Computed values

Calculations on Mo4ReS9Te in Cm with DFT-LDA yield a total magnetic moment per formula unit of 0.00 μB. Calculations on LaMgZn2 in Fm-3m with r²SCAN yield a total magnetic moment per formula unit of 0.00 μB. With r²SCAN+rVV10, we obtain for Cd3ZnS4 in Pmn21 a total magnetic moment per formula unit of 0.00 μB. With DFT-LDA, we obtain for K2ReCl3Br3 in R3m (remark: another spin order may be lower) a total magnetic moment per formula unit of 2.99 μB. With r²SCAN, we obtain for Y3PdZn in Fmmm a total magnetic moment per formula unit of 0.1 μB. Calculations on AgAlO2 in P63/mmc with r²SCAN+rVV10 yield a total magnetic moment per formula unit of 0.00 μB. With r²SCAN, we obtain for CsZn4SnAs2 in P4/mmm a total magnetic moment per formula unit of 0.00 μB. Calculations on FePt3 in P4/mmm with HISS yield a total magnetic moment per formula unit of 0.21 μB.